Simulation summary

Formula  Symmetry  Theory  Theoretical minimum vertical gap between the valence and conduction bands [eV]  Theoretical band gap with SOC [eV]
C₆H₁₀N₈O₁₂Sr  C2/c, no. 15  HSE06  3.02  2.98